First-principles data

formula	symmetry	functional	result
ordered Hg₀.₄Zn₀.₆Se₀.₄S₀.₄Te₀.₂	Pm	DFT (r2SCAN)	volume of the unit cell 503.4 Å³; number of atoms in the cell 20
BaFeIrO6	P312	r2SCAN+U	unit cell volume (Z = 1) 134.3 Å³
MoNb2W3	P4/mmm	hybrid DFT (HSE06)	unit cell volume 97.79 Å³; number of atoms in the cell 6
Ta	Im-3m	DFT (PBEsol)	volume of the conventional unit cell (2 atoms) 35.36 Å³
Y2PICl2	Pmmm	DFT (PBEsol)	cell volume 169.6 Å³; number of atoms in the cell 6; volume per atom 28.26 Å³
KAgCl2	Pmn21	DFT (r2SCAN)	volume of the unit cell 208.5 Å³; number of atoms in the cell 8
Cs2Y2S3O	Pm	DFT (PBEsol)	conventional cell volume (8 atoms) 207.6 Å³
Li₃Ag₃Sn	P6₃/m	r2SCAN+rVV10	conventional cell volume (Z = 2) 236.9 Å³; volume per atom 16.92 Å³
ordered Ag₂GeSTe₁.₅Se₀.₅	P1	DFT-LDA	unit cell volume 306.4 Å³; number of atoms in the cell 12
RbZr2(PO4)3	R-3c	DFT (r2SCAN)	unit cell volume (hexagonal axes) 1610 Å³; number of atoms in the cell 108; volume per atom 14.91 Å³
Ta2O5	I4/mmm	PET-OMat-S (machine-learned potential)	cell volume (112 atoms) 1633 Å³; volume per atom 14.58 Å³
LaNiGa₂	Cmmm	DFT (r2SCAN)	unit cell volume (16 atoms) 315.8 Å³
ICl	P2₁/c	r2SCAN+rVV10	volume of the unit cell (16 atoms) 536.8 Å³
CsNaTiO₃	Cmcm	DFT (r2SCAN)	cell volume V (Z = 4) 377.5 Å³
MgHg₂S₃	Immm	DFT-LDA	unit cell volume (Z = 2) 228.6 Å³
KScPo₂	P6₃/mmc	vdW-DF-C09	volume of the unit cell 271.6 Å³; number of formula units Z 2
ZnAlNO	Pmc21	AM05	volume of the unit cell 88.60 Å³; number of atoms in the cell 8
Sc₃FeC₃	Cmcm	DFT (r2SCAN)	cell volume V 365.4 Å³; number of formula units Z 4; volume per atom 13.05 Å³
Ba₆Ni₃Sc₂IrO₁₈	P3m1	r2SCAN+U	unit cell volume (30 atoms) 396.6 Å³
Ba2AsH	P4/nmm	vdW-DF3-opt2	cell volume V 223.1 Å³; number of formula units Z 2
AlBN₂	P4̄m2	DFT (PBEsol)	cell volume V (Z = 1) 32.25 Å³
Zr5Ti7O24	P2	DFT (r2SCAN)	cell volume V 394.6 Å³; number of atoms in the cell 36
TaSe₂	C2/m	r2SCAN+rVV10	cell volume (Z = 6) 397.4 Å³
Li₄CuNF₂	Immm	DFT (PBEsol)	cell volume (Z = 2) 188.0 Å³
TiAgCuAl	F4̄3m	DFT (r2SCAN)	conventional cell volume (16 atoms) 239.8 Å³
BaPtAl₄Si₂	P4/mmm	DFT (r2SCAN)	unit cell volume (8 atoms) 154.2 Å³
Li3Rh2	I4/mmm	DFT (r2SCAN)	unit cell volume 134.7 Å³; number of atoms in the cell 10
Ac4GeSe3	I4/mmm	DFT (r2SCAN)	cell volume 521.3 Å³; number of formula units Z 2
TaNb₂C₂	C2/c	DFT (r2SCAN)	unit-cell volume 261.0 Å³; number of atoms in the cell 20
Al₃BC₃	P6₃	DFT (r2SCAN)	unit cell volume (Z = 2) 146.7 Å³
LiNiGa	P6̄2m	PET-OMat-S (machine-learned potential)	cell volume 115.4 Å³; number of formula units Z 3
Ba₂SrAu₃In₉	Fmm2	DFT (r2SCAN)	cell volume V 1644 Å³; number of formula units Z 4; volume per atom 27.40 Å³